Q: What does PBEsol give for rhombohedral LiSbO<sub>3</sub> in #148?
A: The unit-cell volume (hexagonal axes, 30 atoms) is 341.6 Å³.

Q: What does LDA give for tetragonal CrMoSr<sub>2</sub>O<sub>6</sub> in #123 (remark: not the ground state)?
A: The unit cell volume is 114.0 Å³ and the number of atoms in the cell is 10.

Q: What does PBEsol give for orthorhombic GaSr<sub>4</sub>Si<sub>3</sub> in #25?
A: The volume of the conventional unit cell is 221.0 Å³, the number of atoms in the cell is 8 and the volume per atom is 27.62 Å³.

Task: estimate the r²SCAN result for Cu2GeMoO6 in Ima2.
Answer: unit cell volume (Z = 8) 1054 Å³ and volume per atom 13.18 Å³

Q: What does PET-OMat-S (machine-learned potential) give for tetragonal Sn<sub>2</sub>NiRuNb<sub>2</sub> in #122?
A: The cell volume V (Z = 4) is 460.6 Å³.

Q: What does PET-OMat-S (machine-learned potential) give for hexagonal PbTi<sub>4</sub>SiN<sub>2</sub> in #187?
A: The conventional cell volume is 110.8 Å³ and the number of formula units Z is 1.

Task: estimate the MACE-MPA-0 (machine-learned potential) result for orthorhombic Ta<sub>2</sub>ZrGe<sub>2</sub>Si<sub>4</sub> in #21.
Answer: unit cell volume 280.1 Å³ and number of formula units Z 2

Task: estimate the PBEsol result for cubic Fe<sub>2</sub>SrBaC<sub>6</sub> in #225.
Answer: unit cell volume 470.8 Å³, number of formula units Z 4 and volume per atom 11.77 Å³